1. yttrium zirconium nitride YZr2N3 (space group P-3m1, trigonal): DFT (r2SCAN) visible light transmission (VLT) through a 10 nm film 80 %, energy width ΔE of the hyperbolic window 0.00 eV, interband ε2 averaged over 800–2500 nm 17
2. Sc6O5N (space group C2/m, monoclinic): DFT (r2SCAN) visible light transmission (VLT) through a 10 nm film 69 %, energy width ΔE of the hyperbolic window 0.00 eV, interband ε2 averaged over 800–2500 nm 29
3. Sc8O3N5 (space group R-3m, rhombohedral): DFT (r2SCAN) visible light transmission (VLT) through a 10 nm film 92 %, energy width ΔE of the hyperbolic window 0.00 eV, interband ε2 averaged over 800–2500 nm 1.2
4. Mg2Zn2Al (space group P4/mbm): DFT (r2SCAN) visible light transmission (VLT) through a 10 nm film 19 %, energy width ΔE of the hyperbolic window 0.00 eV, interband ε2 averaged over 800–2500 nm 49
5. Mg2Zn2In intermetallic (space group P4/mbm, tetragonal): DFT (r2SCAN) visible light transmission (VLT) through a 10 nm film 20 %, energy width ΔE of the hyperbolic window 0.00 eV, interband ε2 averaged over 800–2500 nm 50